First-principles data

## ClInS [P2$_1$/c]
r2SCAN+rVV10 results
energy above the ground-state hull: 0.0 meV atom⁻¹
atomization energy per atom: 3.43 eV per atom
density: 4.12 g/cc

## Fe$_2$TiO$_5$ (ferric titanate) [Cmcm]
r2SCAN+U results
energy above the ground-state hull: 28 meV atom⁻¹
density: 4.34 g/cc
measured: density 4.39 g/cm³ (pseudobrookite)